Calculated properties

| crystal | space group | case | functional | remark | result |
|---|---|---|---|---|---|
| orthorhombic V-Mo-Fe compound V4MoFe3 | Pmmm, orthorhombic | - | r²SCAN | - | bulk modulus B_0 135 GPa |
| cubic ZnCr2O4 (zinc chromite) | Fd-3m, cubic | - | r2SCAN+U | - | single-crystal elastic constant C11 281 GPa; single-crystal elastic constant C12 158 GPa; single-crystal elastic constant C44 93.2 GPa |
| PbTi4S8 | R-3m | - | r²SCAN | - | average net Bader charge per Pb atom 1.26 e; average net Bader charge per Ti atom 1.80 e; average net Bader charge per S atom -1.06 e |
| Fr3AmF8 | I4/mmm | - | r²SCAN | - | mean atomic volume 23.1 A^3/atom |
| monoclinic calcium rhodium titanium oxide Ca2RhTiO6 | P21/c, monoclinic | at 600 K | r²SCAN | - | frequency at 50% cumulative lattice thermal conductivity for 100 nm grains 94 cm⁻¹; frequency at 90% cumulative lattice thermal conductivity for 100 nm grains 214 cm⁻¹ |
| ZnH2Se2O8 | P21/c | at 300 K | r²SCAN | - | force from third-order IFCs as % of that from second-order IFCs at classical thermal displacements 17 |
| monoclinic niobium molybdenum sulfide Nb2MoS6 | C2/m, monoclinic | - | r2SCAN+rVV10 | - | R at λ = 450 nm 32 %; R at λ = 550 nm 43 %; R at λ = 633 nm 41 %; R at λ = 650 nm 41 % |
| orthorhombic La-Sc-Au compound La3ScAu2 | Ibam, orthorhombic | - | r²SCAN | - | DOS at E_F with SOC 0.99 per eV per atom |
| tetragonal Zr-Fe-Pt compound Zr2FePt9 | P4/mmm, tetragonal | neutral V_Pt (site 3 of 4), 24-atom cell, from the pure elements | PBEsol | not the ground state | defect formation enthalpy ΔH_f 2.34 eV |
| β-(AlxGa1−x)2O3 (x = 0.625)/β-(AlxGa1−x)2O3 (x = 0.375) (substrate: β-Ga2O3(010)) | - | - | a dielectric-dependent hybrid+SOC | this method failed a lab check: barrier for holes | ΔE_v (β-Al1.25Ga0.75O3 relative to β-Al0.75Ga1.25O3) -0.0687 eV |
| monoclinic K2(H6TeO6)(SeO4) (potassium selenate tellurate) | C2/c, monoclinic | - | r²SCAN | without LO-TO splitting | highest optical phonon frequency at Γ 3386 cm⁻¹ |
| zinc-blende AlAs | F-43m | C on As's site next to Te on As's site | r²SCAN | - | association energy (C_As^1- + Te_As^1+ ⇌ (C_As-Te_As)^0, positive means attraction) 0.42 eV |
| orthorhombic titanium indium boride Ti4In3B2 | Pmmm, orthorhombic | - | r²SCAN | - | formation enthalpy -0.49 eV per atom |
| tetragonal strontium yttrium palladium germanide Sr2YPd4Ge3 | P-4m2, tetragonal | - | r²SCAN | - | product of resistivity and electron mean free path along the least favourable axis 47.5 ×10⁻¹⁶ Ω m² |
| monoclinic Pd-Au compound Pd2Au | C2/c, monoclinic | - | r²SCAN | - | Pd-site μ_spin magnitude (incl. SOC) 0.13 Bohr magnetons; net spin magnetisation including spin-orbit coupling 0.27 μB per formula unit |
| trigonal CaMnTeO6 | P312, trigonal | - | r2SCAN+U and HSE06 | - | position of the strongest infrared absorption band 486 cm⁻¹; absolute infrared intensity of the most intense band 3041 km/mol; total integrated IR intensity 6551 km/mol; highest polar LO phonon frequency 740 cm⁻¹ |